Simulation summary

hybrid DFT (HSE06) predicts that monoclinic ZnBe₂Te₃ (Cc) has a smallest HSE06 direct gap between the first and second conduction bands near the band edge (up to 5 eV) of 0.27 eV.